SrCuP in No. 194, electrons by r2SCAN + SOC (remark: The undoped crystal's own electrons and holes change the coefficient by 10 μV/K or more up to 10²⁰ per cm³ at 300 K, up to 10²⁰ at 600 K and up to 10²¹ at 900 K, and the second set's often at heavier doping and lower temperature too. Those values, of which some even have their sign reversed, hang on the overlap, and on giving electrons and holes the same relaxation time. r2SCAN can close a real gap. HSE06 gives these bands a gap of 0.35 eV) → maximum power factor per unit relaxation time (PF/τ) at 300 K 8.4 ×10¹⁰ W/(m K² s), maximum power factor per unit relaxation time (PF/τ) at 600 K 26 ×10¹⁰ W/(m K² s), maximum power factor per unit relaxation time (PF/τ) at 900 K 41 ×10¹⁰ W/(m K² s)
K2Pb2Ge2O7 in No. 147, electrons by r2SCAN + SOC → peak thermoelectric power factor per relaxation time at 600 K for a thermopower magnitude of 100 μV/K or more 21 ×10¹⁰ W/(m K² s)
Mg2TeS in No. 122, holes by HSE06 + SOC → maximum power factor per unit relaxation time (PF/τ) at 300 K 12 ×10¹⁰ W/(m K² s), maximum power factor per unit relaxation time (PF/τ) at 600 K 22 ×10¹⁰ W/(m K² s), maximum power factor per unit relaxation time (PF/τ) at 900 K 26 ×10¹⁰ W/(m K² s)
BaYS2F in No. 123, electrons by HSE06 + SOC → maximum power factor per unit relaxation time (PF/τ) at 300 K 3.7 ×10¹⁰ W/(m K² s), maximum power factor per unit relaxation time (PF/τ) at 600 K 12 ×10¹⁰ W/(m K² s), maximum power factor per unit relaxation time (PF/τ) at 900 K 24 ×10¹⁰ W/(m K² s)
SrCaAs2O7 in No. 2, holes by HSE06 + SOC (remark: The holes are so heavy that they may hop rather than move in bands, which the calculation assumes) → maximum power factor per unit relaxation time (PF/τ) at 300 K 4.4 ×10¹⁰ W/(m K² s), maximum power factor per unit relaxation time (PF/τ) at 600 K 4.8 ×10¹⁰ W/(m K² s), maximum power factor per unit relaxation time (PF/τ) at 900 K 5.6 ×10¹⁰ W/(m K² s)
Sr4MgSi2N6 in No. 70, electrons by HSE06 + SOC → peak thermoelectric power factor per relaxation time at 300 K for a thermopower magnitude of 100 μV/K or more 2.5 ×10¹⁰ W/(m K² s), peak thermoelectric power factor per relaxation time at 600 K for a thermopower magnitude of 100 μV/K or more 6.9 ×10¹⁰ W/(m K² s), peak thermoelectric power factor per relaxation time at 900 K for a thermopower magnitude of 100 μV/K or more 15 ×10¹⁰ W/(m K² s)
La3PdGa5O14 in No. 150, holes by HSE06 + SOC (remark: The holes are so heavy that they may hop rather than move in bands, which the calculation assumes) → maximum power factor per unit relaxation time (PF/τ) at 300 K 9.7 ×10¹⁰ W/(m K² s), maximum power factor per unit relaxation time (PF/τ) at 600 K 14 ×10¹⁰ W/(m K² s), maximum power factor per unit relaxation time (PF/τ) at 900 K 16 ×10¹⁰ W/(m K² s)
Rb3(B12H12)Cl in R-3m, holes by r2SCAN + SOC (remark: The holes are so heavy that they may hop rather than move in bands, which the calculation assumes) → maximum power factor per unit relaxation time (PF/τ) at 300 K 11 ×10¹⁰ W/(m K² s), maximum power factor per unit relaxation time (PF/τ) at 600 K 12 ×10¹⁰ W/(m K² s), maximum power factor per unit relaxation time (PF/τ) at 900 K 12 ×10¹⁰ W/(m K² s)
sodium yttrium sulfide in No. 166, holes by HSE06 + SOC → peak thermoelectric power factor per relaxation time at 300 K for a thermopower magnitude of 100 μV/K or more 15 ×10¹⁰ W/(m K² s)
Ta2Ni3S8 in Pbam, electrons by HSE06 + SOC → maximum power factor per unit relaxation time (PF/τ) at 300 K 12 ×10¹⁰ W/(m K² s), maximum power factor per unit relaxation time (PF/τ) at 600 K 25 ×10¹⁰ W/(m K² s), maximum power factor per unit relaxation time (PF/τ) at 900 K 37 ×10¹⁰ W/(m K² s)
rhombohedral erbium oxide fluoride, electrons by hybrid DFT (HSE06) → maximum power factor per unit relaxation time (PF/τ) at 300 K 19 ×10¹⁰ W/(m K² s), maximum power factor per unit relaxation time (PF/τ) at 600 K 36 ×10¹⁰ W/(m K² s), maximum power factor per unit relaxation time (PF/τ) at 900 K 52 ×10¹⁰ W/(m K² s)
hafnium diarsenide in No. 62, electrons by r2SCAN + SOC (remark: The undoped crystal's own electrons and holes change the coefficient by 10 μV/K or more up to 10²¹ per cm³ at 300 K, up to 10²¹ at 600 K and up to 10²¹ at 900 K, and the second set's often at heavier doping and lower temperature too. Those values hang on the overlap, and on giving electrons and holes the same relaxation time. r2SCAN can close a real gap) → maximum power factor per unit relaxation time (PF/τ) at 300 K 3.1 ×10¹⁰ W/(m K² s), maximum power factor per unit relaxation time (PF/τ) at 600 K 9.9 ×10¹⁰ W/(m K² s), maximum power factor per unit relaxation time (PF/τ) at 900 K 16 ×10¹⁰ W/(m K² s)
monoclinic aluminium niobate in No. 12, holes by HSE06 + SOC (remark: The holes are so heavy that they may hop rather than move in bands, which the calculation assumes) → maximum power factor per unit relaxation time (PF/τ) at 300 K 14 ×10¹⁰ W/(m K² s), maximum power factor per unit relaxation time (PF/τ) at 600 K 17 ×10¹⁰ W/(m K² s), maximum power factor per unit relaxation time (PF/τ) at 900 K 18 ×10¹⁰ W/(m K² s)
AgIn2SbTe2 in No. 119, electrons by HSE06 + SOC → peak thermoelectric power factor per relaxation time at 600 K for a thermopower magnitude of 100 μV/K or more 2.1 ×10¹⁰ W/(m K² s)
CsTaB2O6 in No. 31, electrons by r2SCAN + SOC → peak thermoelectric power factor per relaxation time at 300 K for a thermopower magnitude of 100 μV/K or more 5.6 ×10¹⁰ W/(m K² s)
Pb2Bi2Se5 in No. 164, holes by r2SCAN + SOC (remark: The undoped crystal's own electrons and holes change the coefficient by 10 μV/K or more up to 10¹⁸ per cm³ at 300 K, up to 10¹⁹ at 600 K and up to 10²⁰ at 900 K, and the second set's often at heavier doping and lower temperature too. Those values hang on the gap, and on giving electrons and holes the same relaxation time. r2SCAN usually makes a gap too narrow. HSE06 gives these bands a gap of 0.30 eV) → maximum power factor per unit relaxation time (PF/τ) at 300 K 25 ×10¹⁰ W/(m K² s)
Si2SeS3 in No. 8, holes by HSE06 + SOC → maximum power factor per unit relaxation time (PF/τ) at 300 K 11 ×10¹⁰ W/(m K² s), maximum power factor per unit relaxation time (PF/τ) at 600 K 23 ×10¹⁰ W/(m K² s), maximum power factor per unit relaxation time (PF/τ) at 900 K 30 ×10¹⁰ W/(m K² s)
Bi2O2(SeO4) in No. 68, electrons by r2SCAN + SOC → maximum power factor per unit relaxation time (PF/τ) at 300 K 3.4 ×10¹⁰ W/(m K² s), maximum power factor per unit relaxation time (PF/τ) at 600 K 9.4 ×10¹⁰ W/(m K² s), maximum power factor per unit relaxation time (PF/τ) at 900 K 16 ×10¹⁰ W/(m K² s)
Ba2YO3F in No. 129, holes by HSE06 + SOC → maximum power factor per unit relaxation time (PF/τ) at 300 K 19 ×10¹⁰ W/(m K² s), maximum power factor per unit relaxation time (PF/τ) at 600 K 40 ×10¹⁰ W/(m K² s), maximum power factor per unit relaxation time (PF/τ) at 900 K 44 ×10¹⁰ W/(m K² s)
La6Al2SiS14 in No. 143, holes by HSE06 + SOC → maximum power factor per unit relaxation time (PF/τ) at 300 K 5.1 ×10¹⁰ W/(m K² s), maximum power factor per unit relaxation time (PF/τ) at 600 K 12 ×10¹⁰ W/(m K² s), maximum power factor per unit relaxation time (PF/τ) at 900 K 16 ×10¹⁰ W/(m K² s)
bismuth trisulfide in No. 12, electrons by HSE06 + SOC → maximum power factor per unit relaxation time (PF/τ) at 300 K 2.6 ×10¹⁰ W/(m K² s), maximum power factor per unit relaxation time (PF/τ) at 600 K 7.4 ×10¹⁰ W/(m K² s), maximum power factor per unit relaxation time (PF/τ) at 900 K 13 ×10¹⁰ W/(m K² s)
CdZnS2 in No. 122, electrons by r2SCAN + SOC → maximum power factor per unit relaxation time (PF/τ) at 300 K 1.7 ×10¹⁰ W/(m K² s), maximum power factor per unit relaxation time (PF/τ) at 600 K 4.6 ×10¹⁰ W/(m K² s), maximum power factor per unit relaxation time (PF/τ) at 900 K 8.3 ×10¹⁰ W/(m K² s)
Ba2TeSe5 in No. 8, electrons by r2SCAN + SOC (remark: The undoped crystal's own electrons and holes change the coefficient by 10 μV/K or more up to 10¹⁸ per cm³ at 600 K and up to 10¹⁹ at 900 K, and the second set's often at heavier doping and lower temperature too. Those values hang on the gap, and on giving electrons and holes the same relaxation time. r2SCAN usually makes a gap too narrow. HSE06 gives these bands a gap of 0.99 eV) → maximum power factor per unit relaxation time (PF/τ) at 300 K 24 ×10¹⁰ W/(m K² s), maximum power factor per unit relaxation time (PF/τ) at 600 K 66 ×10¹⁰ W/(m K² s), maximum power factor per unit relaxation time (PF/τ) at 900 K 110 ×10¹⁰ W/(m K² s)
alpha-trimagnesium dibismuthide in No. 164, electrons by HSE06 + SOC → maximum power factor per unit relaxation time (PF/τ) at 300 K 10 ×10¹⁰ W/(m K² s), maximum power factor per unit relaxation time (PF/τ) at 600 K 34 ×10¹⁰ W/(m K² s), maximum power factor per unit relaxation time (PF/τ) at 900 K 62 ×10¹⁰ W/(m K² s)
ErCl3 in C2/m, holes by hybrid DFT (HSE06) → maximum power factor per unit relaxation time (PF/τ) at 300 K 8.3 ×10¹⁰ W/(m K² s), maximum power factor per unit relaxation time (PF/τ) at 600 K 16 ×10¹⁰ W/(m K² s), maximum power factor per unit relaxation time (PF/τ) at 900 K 22 ×10¹⁰ W/(m K² s)
HgZnTe2 in I-42d, holes by r2SCAN + SOC (remark: The undoped crystal's own electrons and holes change the coefficient by 10 μV/K or more up to 10¹⁸ per cm³ at 600 K and up to 10¹⁹ at 900 K, and the second set's often at heavier doping and lower temperature too. Those values, of which some even have their sign reversed, hang on the gap, and on giving electrons and holes the same relaxation time. r2SCAN usually makes a gap too narrow. HSE06 gives these bands a gap of 0.79 eV) → peak thermoelectric power factor per relaxation time at 900 K for a thermopower magnitude of 100 μV/K or more 27 ×10¹⁰ W/(m K² s)
Al2Te5 in I4/m, electrons by HSE06 + SOC → maximum power factor per unit relaxation time (PF/τ) at 300 K 15 ×10¹⁰ W/(m K² s), maximum power factor per unit relaxation time (PF/τ) at 600 K 40 ×10¹⁰ W/(m K² s), maximum power factor per unit relaxation time (PF/τ) at 900 K 60 ×10¹⁰ W/(m K² s)
CaRhIn4 in No. 51, holes by HSE06 + SOC → maximum power factor per unit relaxation time (PF/τ) at 300 K 0.023 ×10¹⁰ W/(m K² s), maximum power factor per unit relaxation time (PF/τ) at 600 K 0.040 ×10¹⁰ W/(m K² s), maximum power factor per unit relaxation time (PF/τ) at 900 K 0.11 ×10¹⁰ W/(m K² s)
SrCu2SiSe4 in I222, electrons by r2SCAN + SOC (remark: The undoped crystal's own electrons and holes change the coefficient by 10 μV/K or more up to 10¹⁸ per cm³ at 900 K, and the second set's often at heavier doping and lower temperature too. Those values hang on the gap, and on giving electrons and holes the same relaxation time. r2SCAN usually makes a gap too narrow. HSE06 gives these bands a gap of 1.31 eV) → maximum power factor per unit relaxation time (PF/τ) at 300 K 3.3 ×10¹⁰ W/(m K² s), maximum power factor per unit relaxation time (PF/τ) at 600 K 18 ×10¹⁰ W/(m K² s), maximum power factor per unit relaxation time (PF/τ) at 900 K 35 ×10¹⁰ W/(m K² s)
TlAlCl4 in Pnma, holes by HSE06 + SOC → maximum power factor per unit relaxation time (PF/τ) at 300 K 10 ×10¹⁰ W/(m K² s), maximum power factor per unit relaxation time (PF/τ) at 600 K 18 ×10¹⁰ W/(m K² s)
Hg2CdTe2S in Cmc21, electrons by HSE06 + SOC → maximum power factor per unit relaxation time (PF/τ) at 300 K 0.84 ×10¹⁰ W/(m K² s), maximum power factor per unit relaxation time (PF/τ) at 600 K 2.3 ×10¹⁰ W/(m K² s), maximum power factor per unit relaxation time (PF/τ) at 900 K 4.4 ×10¹⁰ W/(m K² s)
Ga7AlP8 in F-43m, electrons by r2SCAN + SOC → peak thermoelectric power factor per relaxation time at 600 K for a thermopower magnitude of 100 μV/K or more 53 ×10¹⁰ W/(m K² s)